Simulation summary

We ran PET-OMAD-S (machine-learned potential) on Ga2Al2As3Bi [Cmm2] (remark: without LO-TO splitting) and found that its highest phonon wavenumber at q = 0 (without LO–TO splitting) is 337 cm^-1.
We ran r2SCAN on Y3RhAu2In3 [P-62m] and found that its L* is 77, its CIELAB a* is -1, its b* (CIELAB color) is 6 and its C* is 6.
We ran r2SCAN on a neutral O vacancy in HfV2O7 [Pa-3] (site 24d at 0.06 0.7 0.41, O-rich) and found that its unrelaxed formation energy E_f is 5.88 eV and its ΔM_net is 2 Bohr magnetons.
We ran r²SCAN+rVV10 on WMoSe4 [P-6m2] (for T = 600 K) and found that its κ_lat is 17 W/(m·K), its phonon thermal conductivity of the isotopically pure crystal is 18 W/(m·K), its κL at 100 nm grain size is 9.8 W/(m·K), its phonon thermal diffusivity Dph is 8.7 mm²/s, its volumetric specific heat at constant volume is 1.96 MJ/(m³ K) and its heat-capacity-weighted mean anharmonic linewidth relative to frequency (%) is 0.58.